DFT results

Calculations on Hf₂TiMoSi₂ (P2₁/m, #11) with WC (remark: another spin order may be lower) yield a net moment of 0.51 μB/formula unit.
Calculations on MnZn₃ (P6₃/mmc, #194) with r2SCAN yield a total magnetization per formula unit of 3.63 μ_B.
With r2SCAN, we obtain for Ti₅VC₆ (C2/m, #12) a total magnetization per formula unit of 0.00 μ_B.
With r2SCAN, we obtain for Ba₂MoO₃F₄ (Cc, #9) a net moment per formula unit of 0.00 μB.